Simulation summary

Within Boltzmann equation in r2SCAN+U, with Ni's mass set to 117.4, NiSO4 (Cmcm) (temperature: 300, mass of: Ni, mass: 117.4) (remark: without scattering by spins) is found to have a r2SCAN+U phonon thermal conductivity in the b direction at 300 K from the Boltzmann transport equation with one element's atomic mass changed of 7.85 W m-1 K-1 and a lattice thermal conductivity along the c axis at 300 K (BTE, r2SCAN+U, one element's mass altered) of 7.34 W m-1 K-1.